Computed values

- CuNiMnO4 [Imma]: harmonic phonons (r2SCAN+U, with PBEsol+U's Born charges) high-to-low edge ratio of the lowest vibrational band gap in r2SCAN with a Hubbard U correction (1 if no gap exists) 1.01, zero-point energy (r2SCAN+U) 69.5 meV per atom, S$_{vib}$ (298 K, r2SCAN+U) 121.8 J/(mol K), C$_{V}$ at 298 K (harmonic, r²SCAN+U) 130.9 J/(mol K)
- lead titanium oxide PbTi$_{2}$O$_{5}$ [Pmmn, No. 59]: r2SCAN+U, harmonic high-to-low edge ratio of the lowest vibrational band gap in r2SCAN with a Hubbard U correction (1 if no gap exists) 1.11, zero-point energy (r2SCAN+U) 65.2 meV per atom, S$_{vib}$ (298 K, r2SCAN+U) 177.6 J/(mol K)
- Al2 As2 Fe2 O9 [Pbam, No. 55]: harmonic phonons (r2SCAN+U, with PBEsol+U's Born charges) high-to-low edge ratio of the lowest vibrational band gap in r2SCAN with a Hubbard U correction (1 if no gap exists) 1.05, zero-point energy (r2SCAN+U) 75.7 meV per atom, S$_{vib}$ (298 K, r2SCAN+U) 248 J/(mol K), C$_{V}$ at 298 K (harmonic, r²SCAN+U) 268 J/(mol K)
- Ba1 Ni1 O2 [Cmcm, orthorhombic]: r2SCAN+U, harmonic high-to-low edge ratio of the lowest vibrational band gap in r2SCAN with a Hubbard U correction (1 if no gap exists) 1, zero-point energy (r2SCAN+U) 55.9 meV per atom, S$_{vib}$ (298 K, r2SCAN+U) 98.8 J/(mol K)
- magnesium chromite (MgCr2O4) [Fd-3m, No. 227]: harmonic phonons (r2SCAN+U, with PBEsol+U's Born charges) high-to-low edge ratio of the lowest vibrational band gap in r2SCAN with a Hubbard U correction (1 if no gap exists) 1.08, zero-point energy (r2SCAN+U) 78.7 meV per atom, S$_{vib}$ (298 K, r2SCAN+U) 95.2 J/(mol K), C$_{V}$ at 298 K (harmonic, r²SCAN+U) 123.2 J/(mol K); vs measured: standard entropy = 118.3 J/(mol K) (picrochromite, 298 K), heat capacity = 126.8 J/(mol K) (298 K)
- lithium vanadyl silicate (Li2VSiO5) [P4/nmm, No. 129]: harmonic phonons (r2SCAN+U, with PBEsol+U's Born charges) high-to-low edge ratio of the lowest vibrational band gap in r2SCAN with a Hubbard U correction (1 if no gap exists) 1.28, zero-point energy (r2SCAN+U) 83.8 meV per atom, S$_{vib}$ (298 K, r2SCAN+U) 138.6 J/(mol K), C$_{V}$ at 298 K (harmonic, r²SCAN+U) 153.0 J/(mol K)
- Ba2 Co1 O6 Sb1 [P-6m2, No. 187]: r2SCAN+U, harmonic high-to-low edge ratio of the lowest vibrational band gap in r2SCAN with a Hubbard U correction (1 if no gap exists) 1.03, zero-point energy (r2SCAN+U) 60.3 meV per atom, S$_{vib}$ (298 K, r2SCAN+U) 224 J/(mol K)
- pyrochlore Lu$_{2}$V$_{2}$O$_{7}$, element: Lu: harmonic phonons (r2SCAN+U, with PBEsol+U's Born charges) high-to-low edge ratio of the lowest vibrational band gap in r2SCAN with a Hubbard U correction (1 if no gap exists) 1.09, zero-point energy (r2SCAN+U) 61.8 meV per atom, S$_{vib}$ (298 K, r2SCAN+U) 245 J/(mol K), C$_{V}$ at 298 K (harmonic, r²SCAN+U) 216 J/(mol K), r2SCAN+U lutetium phonon band center 106 cm⁻¹, r2SCAN+U mean force constant of Lu 192 N/m
- beta-manganese(IV) oxide (MnO2) [P4$_{2}$/mnm, No. 136]: harmonic phonons (r2SCAN+U, with PBEsol+U's Born charges) high-to-low edge ratio of the lowest vibrational band gap in r2SCAN with a Hubbard U correction (1 if no gap exists) 1.09, zero-point energy (r2SCAN+U) 82.7 meV per atom, S$_{vib}$ (298 K, r2SCAN+U) 39.3 J/(mol K), C$_{V}$ at 298 K (harmonic, r²SCAN+U) 51.3 J/(mol K); vs measured: standard entropy = 53 J/(mol K) (pyrolusite, 298 K), heat capacity = 56.7 J/(mol K) (pyrolusite, 294 K)
- titanium vanadium oxide TiVO$_{3}$ [R-3, No. 148]: harmonic phonons (r2SCAN+U, with PBEsol+U's Born charges) high-to-low edge ratio of the lowest vibrational band gap in r2SCAN with a Hubbard U correction (1 if no gap exists) 1.05, zero-point energy (r2SCAN+U) 70.2 meV per atom, S$_{vib}$ (298 K, r2SCAN+U) 80.0 J/(mol K), C$_{V}$ at 298 K (harmonic, r²SCAN+U) 94.0 J/(mol K)
- Ni(NO$_{3}$)$_{2}$·2H$_{2}$O [P2$_{1}$/c, No. 14]: harmonic phonons (r2SCAN+U+rVV10, with PBEsol+U's Born charges) high-to-low edge ratio of the lowest vibrational band gap in r2SCAN with a Hubbard U correction (1 if no gap exists) 1.04, zero-point energy (r2SCAN+U) 157.9 meV per atom, S$_{vib}$ (298 K, r2SCAN+U) 222 J/(mol K), C$_{V}$ at 298 K (harmonic, r²SCAN+U) 207 J/(mol K)
- zinc chromium fluoride ZnCrF$_{6}$ [R-3, No. 148]: harmonic phonons (r2SCAN+U, with PBEsol+U's Born charges) high-to-low edge ratio of the lowest vibrational band gap in r2SCAN with a Hubbard U correction (1 if no gap exists) 1.03, zero-point energy (r2SCAN+U) 55.7 meV per atom, S$_{vib}$ (298 K, r2SCAN+U) 183.2 J/(mol K), C$_{V}$ at 298 K (harmonic, r²SCAN+U) 164.0 J/(mol K)
- Ba2 Cu1 O6 Te1 [I4/mmm, No. 139]: harmonic phonons (r2SCAN+U, with PBEsol+U's Born charges) high-to-low edge ratio of the lowest vibrational band gap in r2SCAN with a Hubbard U correction (1 if no gap exists) 1.07, zero-point energy (r2SCAN+U) 55.2 meV per atom, S$_{vib}$ (298 K, r2SCAN+U) 241 J/(mol K), C$_{V}$ at 298 K (harmonic, r²SCAN+U) 204 J/(mol K)
- CaNiO2 [Fd-3m]: harmonic phonons (r2SCAN+U, with PBEsol+U's Born charges) high-to-low edge ratio of the lowest vibrational band gap in r2SCAN with a Hubbard U correction (1 if no gap exists) 1, zero-point energy (r2SCAN+U) 58.4 meV per atom, S$_{vib}$ (298 K, r2SCAN+U) 77.2 J/(mol K), C$_{V}$ at 298 K (harmonic, r²SCAN+U) 81.6 J/(mol K)
- calcium vanadium oxide CaV$_{2}$O$_{4}$ [P-1, No. 2]: harmonic phonons (r2SCAN+U, with PBEsol+U's Born charges) high-to-low edge ratio of the lowest vibrational band gap in r2SCAN with a Hubbard U correction (1 if no gap exists) 1, zero-point energy (r2SCAN+U) 68.1 meV per atom, S$_{vib}$ (298 K, r2SCAN+U) 116.9 J/(mol K), C$_{V}$ at 298 K (harmonic, r²SCAN+U) 133.0 J/(mol K)
- K3Ni2O4 [Cmcm]: harmonic phonons (r2SCAN+U, with PBEsol+U's Born charges) high-to-low edge ratio of the lowest vibrational band gap in r2SCAN with a Hubbard U correction (1 if no gap exists) 1.06, zero-point energy (r2SCAN+U) 54.9 meV per atom, S$_{vib}$ (298 K, r2SCAN+U) 223.2 J/(mol K), C$_{V}$ at 298 K (harmonic, r²SCAN+U) 183.6 J/(mol K)
- barium cuprate (BaCuO2) [P4$_{2}$/mmc, No. 131]: r2SCAN+U, harmonic high-to-low edge ratio of the lowest vibrational band gap in r2SCAN with a Hubbard U correction (1 if no gap exists) 1, zero-point energy (r2SCAN+U) 46.3 meV per atom, S$_{vib}$ (298 K, r2SCAN+U) 104.0 J/(mol K)
- Na4NiO3 [Cc], element: Ni: harmonic phonons (r2SCAN+U, with PBEsol+U's Born charges) high-to-low edge ratio of the lowest vibrational band gap in r2SCAN with a Hubbard U correction (1 if no gap exists) 1.03, zero-point energy (r2SCAN+U) 48.4 meV per atom, S$_{vib}$ (298 K, r2SCAN+U) 202.4 J/(mol K), C$_{V}$ at 298 K (harmonic, r²SCAN+U) 171.2 J/(mol K), r2SCAN+U nickel phonon band center 195 cm⁻¹, r2SCAN+U mean force constant of Ni 208 N/m
- aluminum vanadium oxide Al$_{2}$VO$_{5}$ [Cmcm, No. 63]: harmonic phonons (r2SCAN+U, with PBEsol+U's Born charges) high-to-low edge ratio of the lowest vibrational band gap in r2SCAN with a Hubbard U correction (1 if no gap exists) 1, zero-point energy (r2SCAN+U) 84.3 meV per atom, S$_{vib}$ (298 K, r2SCAN+U) 109.6 J/(mol K), C$_{V}$ at 298 K (harmonic, r²SCAN+U) 135.2 J/(mol K)
- magnesium vanadium oxide MgV$_{4}$O$_{10}$ [P-1, No. 2]: harmonic phonons (r2SCAN+U, with PBEsol+U's Born charges) high-to-low edge ratio of the lowest vibrational band gap in r2SCAN with a Hubbard U correction (1 if no gap exists) 1.14, zero-point energy (r2SCAN+U) 75.9 meV per atom, S$_{vib}$ (298 K, r2SCAN+U) 273 J/(mol K), C$_{V}$ at 298 K (harmonic, r²SCAN+U) 270 J/(mol K)
- lanthanum yttrium chromium oxide La$_{3}$YCr$_{4}$O$_{16}$ [P1, No. 1]: harmonic phonons (r2SCAN+U, with PBEsol+U's Born charges) high-to-low edge ratio of the lowest vibrational band gap in r2SCAN with a Hubbard U correction (1 if no gap exists) 1.46, zero-point energy (r2SCAN+U) 67.5 meV per atom, S$_{vib}$ (298 K, r2SCAN+U) 516 J/(mol K), C$_{V}$ at 298 K (harmonic, r²SCAN+U) 454 J/(mol K)
- mcbirneyite (copper(II) orthovanadate) (Cu3V2O8), element: O: harmonic phonons (r2SCAN+U, with PBEsol+U's Born charges) high-to-low edge ratio of the lowest vibrational band gap in r2SCAN with a Hubbard U correction (1 if no gap exists) 1.04, zero-point energy (r2SCAN+U) 70.6 meV per atom, S$_{vib}$ (298 K, r2SCAN+U) 263 J/(mol K), C$_{V}$ at 298 K (harmonic, r²SCAN+U) 240 J/(mol K), r2SCAN+U oxygen phonon band center 444 cm⁻¹, r2SCAN+U mean force constant of O 244 N/m
- silver uranium fluoride AgUF$_{6}$ [P4$_{2}$/m, No. 84], element: F: harmonic phonons (r2SCAN+U, with PBEsol+U's Born charges) high-to-low edge ratio of the lowest vibrational band gap in r2SCAN with a Hubbard U correction (1 if no gap exists) 1.06, zero-point energy (r2SCAN+U) 42.0 meV per atom, S$_{vib}$ (298 K, r2SCAN+U) 248.0 J/(mol K), C$_{V}$ at 298 K (harmonic, r²SCAN+U) 176.0 J/(mol K), average phonon frequency of F (r2SCAN+U) 264.9 cm⁻¹, r2SCAN+U mean force constant of F 102 N/m
- Mg3MnO4 [Pm-3m]: harmonic phonons (r2SCAN+U, with PBEsol+U's Born charges) high-to-low edge ratio of the lowest vibrational band gap in r2SCAN with a Hubbard U correction (1 if no gap exists) 1.08, zero-point energy (r2SCAN+U) 66.0 meV per atom, S$_{vib}$ (298 K, r2SCAN+U) 129.6 J/(mol K), C$_{V}$ at 298 K (harmonic, r²SCAN+U) 155.2 J/(mol K)
- lithium iron oxide Li$_{3}$FeO$_{3}$ [Pnma, No. 62]: harmonic phonons (r2SCAN+U, with PBEsol+U's Born charges) high-to-low edge ratio of the lowest vibrational band gap in r2SCAN with a Hubbard U correction (1 if no gap exists) 1.07, zero-point energy (r2SCAN+U) 73.2 meV per atom, S$_{vib}$ (298 K, r2SCAN+U) 107.1 J/(mol K), C$_{V}$ at 298 K (harmonic, r²SCAN+U) 128.1 J/(mol K)
- beta-NiB$_{4}$O$_{7}$: harmonic phonons (r2SCAN+U, with PBEsol+U's Born charges) high-to-low edge ratio of the lowest vibrational band gap in r2SCAN with a Hubbard U correction (1 if no gap exists) 1, zero-point energy (r2SCAN+U) 123.2 meV per atom, S$_{vib}$ (298 K, r2SCAN+U) 100 J/(mol K), C$_{V}$ at 298 K (harmonic, r²SCAN+U) 148 J/(mol K)
- Ca1 Fe2 Na3 O12 P3 [C2/c, No. 15]: harmonic phonons (r2SCAN+U, with PBEsol+U's Born charges) high-to-low edge ratio of the lowest vibrational band gap in r2SCAN with a Hubbard U correction (1 if no gap exists) 1.11, zero-point energy (r2SCAN+U) 78.2 meV per atom, S$_{vib}$ (298 K, r2SCAN+U) 426 J/(mol K), C$_{V}$ at 298 K (harmonic, r²SCAN+U) 374 J/(mol K)
- magnesium nickel oxide Mg$_{4}$NiO$_{5}$ [R-3m, No. 166]: harmonic phonons (r2SCAN+U, with PBEsol+U's Born charges) high-to-low edge ratio of the lowest vibrational band gap in r2SCAN with a Hubbard U correction (1 if no gap exists) 1, zero-point energy (r2SCAN+U) 71.8 meV per atom, S$_{vib}$ (298 K, r2SCAN+U) 144 J/(mol K), C$_{V}$ at 298 K (harmonic, r²SCAN+U) 187 J/(mol K)
- AgSnF6 [P-1]: harmonic phonons (r2SCAN+U, with PBEsol+U's Born charges) high-to-low edge ratio of the lowest vibrational band gap in r2SCAN with a Hubbard U correction (1 if no gap exists) 1.06, zero-point energy (r2SCAN+U) 48.7 meV per atom, S$_{vib}$ (298 K, r2SCAN+U) 221.6 J/(mol K), C$_{V}$ at 298 K (harmonic, r²SCAN+U) 169.6 J/(mol K)
- sodium copper oxide Na$_{4}$CuO$_{3}$ [Cc, No. 9]: harmonic phonons (r2SCAN+U, with PBEsol+U's Born charges) high-to-low edge ratio of the lowest vibrational band gap in r2SCAN with a Hubbard U correction (1 if no gap exists) 1.15, zero-point energy (r2SCAN+U) 48.0 meV per atom, S$_{vib}$ (298 K, r2SCAN+U) 205.6 J/(mol K), C$_{V}$ at 298 K (harmonic, r²SCAN+U) 172.0 J/(mol K)
- barium calcium copper oxide Ba$_{15}$CaCu$_{8}$O$_{24}$ [C2, No. 5]: harmonic phonons (r2SCAN+U, with PBEsol+U's Born charges) high-to-low edge ratio of the lowest vibrational band gap in r2SCAN with a Hubbard U correction (1 if no gap exists) 1, zero-point energy (r2SCAN+U) 42.8 meV per atom, S$_{vib}$ (298 K, r2SCAN+U) 1354 J/(mol K), C$_{V}$ at 298 K (harmonic, r²SCAN+U) 1061 J/(mol K)
- iron oxide Fe$_{4}$O$_{5}$ [Cmcm, No. 63]: harmonic phonons (r2SCAN+U, with PBEsol+U's Born charges) high-to-low edge ratio of the lowest vibrational band gap in r2SCAN with a Hubbard U correction (1 if no gap exists) 1, zero-point energy (r2SCAN+U) 59.9 meV per atom, S$_{vib}$ (298 K, r2SCAN+U) 176.4 J/(mol K), C$_{V}$ at 298 K (harmonic, r²SCAN+U) 180.9 J/(mol K), harmonic C$_{V}$ per unit volume at 298 K from r2SCAN with a Hubbard U correction 3.321 MJ/(m³·K)